Compound	Symmetry	Functional	Remark	Result
Ni2GaGeSi2	R3m	DFT-r2SCAN	-	conventional cell volume (hexagonal axes) 249.8 Å³; number of formula units Z 3
trigonal Mg₃SeTe₂	P-3m1	DFT-PBEsol	-	conventional cell volume 143.2 Å³; number of formula units Z 1
monoclinic La₄PAsBiSb	P2/m	DFT-r2SCAN	-	volume of the unit cell 258.3 Å³; number of atoms in the cell 8
rhombohedral magnesium tellurite (MgTeO₃)	R-3	HSE06+D3	-	cell volume (hexagonal axes) 424.5 Å³; number of atoms in the cell 30
orthorhombic barium metaniobate (BaNb₂O₆)	Pbcn	MACE-MPA-0 (machine-learned potential)	-	volume of the unit cell (36 atoms) 555.3 Å³; volume per atom 15.43 Å³
cubic CuSc₅S₈	F-43m	DFT-PBEsol	-	unit cell volume 1148 Å³; number of atoms in the cell 56; volume per atom 20.49 Å³
tetragonal PtPdCaGe₂	I-4m2	DFT-r2SCAN	-	unit cell volume 187.8 Å³; number of atoms in the cell 10
rhombohedral GaLuO₃	R32	PET-MAD-S 1.6 (machine-learned potential)	-	unit-cell volume (hexagonal axes) 346.9 Å³; number of atoms in the cell 30
MgCu2Sn	Fm-3m	DFT (LDA)	-	unit cell volume (16 atoms) 242.3 Å³; volume per atom 15.14 Å³
orthorhombic MoW₂Ta	Cmm2	DFT-PBEsol	-	volume of the unit cell 128.2 Å³; number of formula units Z 2
BiMn2O6	P-31m	r²SCAN+U	-	volume of the conventional unit cell 200.3 Å³; number of formula units Z 2
Cs3W2I9	R3m	r²SCAN+rVV10	-	cell volume (hexagonal axes, Z = 3) 1680 Å³; volume per atom 40.00 Å³
trigonal PbGeC₂	P3m1	DFT-PBEsol	-	unit cell volume (Z = 1) 59.36 Å³; volume per atom 14.84 Å³
orthorhombic PtTaB	Cmcm	DFT-PBE	-	unit cell volume 153.5 Å³; number of formula units Z 4
tetragonal InMoHf₂	P4/mmm	DFT-r2SCAN	-	unit cell volume 79.56 Å³; number of atoms in the cell 4
Al3PAs2	P3m1	PBE+D3(BJ)	-	volume of the conventional unit cell 132.0 Å³; number of atoms in the cell 6; volume per atom 21.99 Å³
orthorhombic AlMg₂Sc	Cmcm	DFT-r2SCAN	-	volume of the unit cell 326.9 Å³; number of formula units Z 4
tetragonal Mg₂KCsSb₂	P4mm	ωB97X	-	cell volume V 212.3 Å³; number of formula units Z 1
tetragonal scandium monotelluride (ScTe)	P4/nmm	CHGNet 0.3.0 (machine-learned potential)	doubtful: it relaxed to a cell whose proportions differ from the given one's by over 8%	volume of the unit cell (Z = 2) 101.5 Å³
monoclinic Al₄W	Cm	B3LYP	-	unit cell volume (Z = 6) 492.3 Å³
monoclinic OsIn₂₄As₇Te₂₄	Cm	r²SCAN+rVV10	-	unit cell volume 3758 Å³; number of atoms in the cell 112
tetragonal Zn₄RuTi₃	P4/mmm	DFT-HSE06	-	cell volume 121.4 Å³; number of formula units Z 1; volume per atom 15.17 Å³
monoclinic Ga₂InNSb₂	Cm	DFT-r2SCAN	-	unit cell volume 280.7 Å³; number of atoms in the cell 12; volume per atom 23.39 Å³
trigonal MgPb₅Se₃Te₃	P3m1	DFT-PBEsol	-	unit cell volume (12 atoms) 351.8 Å³; volume per atom 29.32 Å³